Calculated properties

- ordered ScAl₀.₂₅In₀.₇₅O₃ (space group P1̄): SevenNet-0+D3(BJ) (machine-learned potential) unit cell volume (20 atoms) 228.0 Å³, volume per atom 11.40 Å³
- K₂NaFeO₂ (space group P4₂/mnm): r2SCAN unit cell volume 244.2 Å³, number of formula units Z 2, volume per atom 20.35 Å³
- TaNb₅C₃S₆ (space group Cm): HSE06+D3(BJ) unit cell volume (30 atoms) 445.3 Å³, volume per atom 14.84 Å³
- FeTaO₄ (space group P2/c): r2SCAN+rVV10 unit cell volume (12 atoms) 131.3 Å³
- Zr2V3N5 (space group R-3m): PBE unit cell volume (hexagonal axes, Z = 3) 302.7 Å³, volume per atom 10.09 Å³
- ordered Sn₀.₅Si₀.₅O₂ (space group P1): PBEsol unit cell volume (12 atoms) 230.0 Å³
- HfAs (space group Cmcm): r2SCAN unit cell volume 464.5 Å³, number of atoms in the cell 24
- RaCaFe₄O₇ (space group Cc): r2SCAN+U unit cell volume (Z = 4) 742.0 Å³, volume per atom 14.27 Å³